First-principles data

Rb3AsSe4 (Pnma, no. 62) by r2SCAN+rVV10 -> average phonon frequency of the Rb atoms 70 cm^-1, average phonon frequency of the As atoms 216 cm^-1, average phonon frequency of the Se atoms 117 cm^-1
YScSi2O4N2 (P-1, no. 2) by hybrid DFT (HSE06) -> computed VBM–CBM gap 5.8 eV
Rb2Li2SiO4 (P-1, no. 2), Li on the Si site (LiSi) by r2SCAN with HSE06 band edges (remark: further charges may be stable) -> (0/−1) CTL above the VBM 1.91 eV, (0/−1) CTL below the CBM 3.82 eV, (−1/−2) CTL above the VBM 3.36 eV, (−1/−2) CTL below the CBM 2.37 eV, (−2/−3) CTL above the VBM 4.11 eV, (−2/−3) CTL below the CBM 1.62 eV
NaTi4O8 (P-1, no. 2) by r2SCAN+U -> cell volume per atom 11 A^3/atom
Pm6ZnS4 (Cmcm, no. 63) by r2SCAN, with independent particles -> extinction coefficient k of the film at 365 nm 1.46, film RI at 365 nm 1.59
Ho3CuSiS7 (P6_3, no. 173), (11-20) face, top layer Ho, then HoS by DFT (r2SCAN) -> surface formation energy 0.9 J m-2
CaLaNi2Pt6B2 (Cmmm, no. 65) by DFT (r2SCAN) -> cell volume per atom 16 A^3/atom
Mg2Te3O8 (C2/c, no. 15) by DFT (r2SCAN) -> highest lattice vibrational frequency 795 cm^-1, highest longitudinal-optic mode frequency at the Brillouin zone centre 795 cm^-1, mean vibrational frequency 359 cm^-1, Debye temperature from the first moment of the phonon density of states 689 K, largest gap in the vibrational density of states (VDOS) 17 cm^-1, zero-point vibrational energy 66.8 meV/atom
wurtzite GaN by DFT (PBE) -> high-frequency dielectric constant 6.01; vs experimental value: electronic permittivity = 5.35
magnesite (MgCO3) (R-3c, no. 167) by r2SCAN+D3 -> E_form -2.2 eV per atom; vs experimental value: formation enthalpy = -1112.9 kJ/mol (298 K)
Mg2Ni3Cu (R-3m, no. 166) by DFT (r2SCAN) -> E_form -0.1 eV per atom
TaNb6Au (Pm-3) by DFT (PBEsol) -> softest optical mode frequency at q = 0 (negative if unstable) 95.76 cm^-1